Simulation summary

According to r2SCAN, La3MnGa3 in C2/m has a bulk modulus of 51 GPa. At the r2SCAN level, Ba2CuO2Se in P4/mmm shows a bulk modulus of 69 GPa.